Calculated properties

CuInGeSe₄ in I4̄
functional: r2SCAN+rVV10
cell volume: 351.5 Å³
number of formula units Z: 2
volume per atom: 25.11 Å³

Ba2BiNbO6 in R-3
functional: r2SCAN
cell volume (hexagonal axes): 473.4 Å³
number of atoms in the cell: 30

SrFeAlO₄ in C2
functional: PBE+U
cell volume V: 416.9 Å³
number of atoms in the cell: 28

Ta₅W₁₁ in Pm
functional: r2SCAN
volume of the conventional unit cell: 262.7 Å³
number of atoms in the cell: 16

double perovskite Cs₂NaScBr₆
functional: MS-B86bl
cell volume V: 1506 Å³
number of formula units Z: 4

Pt₃In₂Sb in Cmcm
functional: PBEsol
conventional cell volume: 481.1 Å³
number of formula units Z: 4

C7H15NO3 in P21
functional: r2SCAN+rVV10
volume of the conventional unit cell: 391.0 Å³
number of atoms in the cell: 52
volume per atom: 7.520 Å³

Zn₂PbSeS₃ in Cm
functional: SCAN+rVV10
cell volume: 325.0 Å³
number of formula units Z: 2
volume per atom: 23.21 Å³

Cu2HfS3 in P31c
functional: r2SCAN
conventional cell volume: 430.1 Å³
number of atoms in the cell: 24
volume per atom: 17.92 Å³

MnFe₃Pt in I4mm
functional: PBEsol
volume of the conventional unit cell (Z = 2): 122.0 Å³

SrNi₂IrGa₄ in R3̄m
functional: r2SCAN
cell volume V (hexagonal axes, Z = 3): 414.0 Å³
volume per atom: 17.25 Å³

Li2PuSbS4 in P2/m
functional: r2SCAN
unit-cell volume: 168.3 Å³
number of atoms in the cell: 8
volume per atom: 21.04 Å³

In₄Se₃S₃ in P3m1
functional: r2SCAN+rVV10
cell volume: 257.3 Å³
number of formula units Z: 1

Ba₂AlTaO₆ in Fm3̄m
functional: r2SCAN
conventional cell volume (40 atoms): 506.8 Å³
volume per atom: 12.67 Å³

Fe₂Pd in Cmmm
functional: EAM (force field)
unit cell volume (Z = 4): 154.4 Å³
volume per atom: 12.87 Å³

BaPdBi in P2₁3
functional: r2SCAN+rVV10
conventional cell volume (12 atoms): 379.8 Å³
volume per atom: 31.65 Å³